First-principles data

Mg4IrAgGe2 (space group P-6m2) by DFT (PBEsol) → unit-cell volume (Z = 1) 143.9 Å³
CsInSi7Te12 (space group P1) by HSE06 hybrid DFT → volume of the unit cell (21 atoms) 1024 Å³